Computed values

As measured, NiF2 (P42/mnm) has an ordered moment of 2 μB (tetragonal, for Ni, 23 K). r2SCAN gives rutile nickel fluoride (space group P4<sub>2</sub>/mnm, #136) a maximum local spin moment of 1.748 μ_B.
r2SCAN predicts that Ga<sub>4</sub>Al<sub>2</sub>P<sub>5</sub>As (space group Pmm2, #25) (-1% uniaxial strain along [010]) has a hole effective mass (harmonic mean over directions) of 0.259 mₑ.
r2SCAN gives Na<sub>2</sub>Li<sub>3</sub>AuS<sub>3</sub> (space group C2/m, #12) a calculated density of 3.51 g/cm3 and a cohesive energy per atom of 3.33 eV atom⁻¹.
r2SCAN gives AgSe<sub>5</sub> (space group C2, #5) a calculated density of 5.01 g/cm3, an energy relative to competing phases of 58 meV/atom and a cohesive energy per atom of 2.57 eV atom⁻¹.
r2SCAN predicts that CeYNi<sub>4</sub> (space group F-43m, #216) has a maximum on-site magnetic moment of 0.47 μ_B, a μ<sub>0M</sub> of 0.07 T, an abs((N_↑ − N_↓)/(N_↑ + N_↓)) at E<sub>F</sub> of 63 % and an energy of the lowest non-ferromagnetic order relative to the ferromagnetic state of 8 meV per magnetic atom.
PET-OMat-S+D3(BJ) (machine-learned potential) predicts that GaAlO<sub>3</sub> (space group R3m, #160) (+0.5% biaxial strain in the (0001) plane) has a κ<sub>l</sub>,avg (300 K) of 7.258 W/m-K, a lattice thermal conductivity perpendicular to the c axis at 300 K of 9.037 W/m-K, a lattice thermal conductivity κ<sub>L</sub> along c at 300 K of 3.700 W/m-K and an isotopically pure lattice thermal conductivity κ<sub>pure</sub> at 300 K, averaged over x, y and z of 7.282 W/m-K.
HSE06 predicts that CsLi<sub>2</sub>TaS<sub>4</sub> (space group Ama2, #40) has a calculated minimum direct band gap of 3.83 eV.
r²SCAN+U gives BaCeMo2O6 (space group P21, monoclinic) a calculated density of 6.95 g/cm3 and an energy relative to competing phases of 34 meV/atom.